DFT-r2SCAN run on Ca2Au6Sn3 [P-62m, #189] finished: bulk resistivity times mean free path along the axis where the product is largest = 35.6 ×10⁻¹⁶ Ω m²
DFT-r2SCAN run on LaCu2Au10 [Fmmm, #69] finished: bulk resistivity times mean free path along the axis where the product is largest = 20.7 ×10⁻¹⁶ Ω m²
DFT-r2SCAN run on YMg2Ga3 [P-3m1, #164] finished: bulk resistivity times mean free path along the axis where the product is largest = 11.9 ×10⁻¹⁶ Ω m²
DFT-r2SCAN run on AlTi4S8 [R-3m] finished: bulk resistivity times mean free path along the axis where the product is largest = 89.6 ×10⁻¹⁶ Ω m²
DFT-r2SCAN run on HfPd6Bi [P4/mmm, #123] finished: bulk resistivity times mean free path along the axis where the product is largest = 34.4 ×10⁻¹⁶ Ω m²
DFT-r2SCAN run on Y10NiSi5 [Fmm2] finished: bulk resistivity times mean free path along the axis where the product is largest = 51.1 ×10⁻¹⁶ Ω m², spin polarization P of the electric current = 15 %
DFT-r2SCAN run on LaY2ZrN4 [P2/m, #10] finished: bulk resistivity times mean free path along the axis where the product is largest = 21.8 ×10⁻¹⁶ Ω m²
DFT-r2SCAN run on WAl5 [P6322, #182] finished: bulk resistivity times mean free path along the axis where the product is largest = 28.2 ×10⁻¹⁶ Ω m²
DFT-r2SCAN run on MgPd15Bi4 [P4/mmm, #123] finished: bulk resistivity times mean free path along the axis where the product is largest = 45.6 ×10⁻¹⁶ Ω m²
DFT-r2SCAN run on La4Pt3Te [P63/mmc, #194] finished: bulk resistivity times mean free path along the axis where the product is largest = 121 ×10⁻¹⁶ Ω m²
DFT-r2SCAN run on Y2AgSi2 [P4/mbm] finished: bulk resistivity times mean free path along the axis where the product is largest = 18.8 ×10⁻¹⁶ Ω m²
DFT-r2SCAN run on YTiAs [P4/nmm, #129] finished: bulk resistivity times mean free path along the axis where the product is largest = 48.4 ×10⁻¹⁶ Ω m², spin polarization P of the electric current = 27 %